Simulation summary

At the PET-OMat-S (machine-learned potential) level, GeN₄SiZn₂ (I4̄2m) shows a unit cell volume of 176.8 Å³ and a number of atoms in the cell of 16.
At the DFT (PBEsol) level, Ag₂Ba₂BiP (P6̄m2) shows a unit cell volume of 171.9 Å³, a number of atoms in the cell of 6 and a volume per atom of 28.65 Å³.
At the r2SCAN meta-GGA level, Ca2ZrNbN4 (P2/m) shows a unit cell volume (Z = 1) of 101.1 Å³.
According to r2SCAN meta-GGA, LaNi₄Sr (F4̄3m) has a unit cell volume (24 atoms) of 391.9 Å³.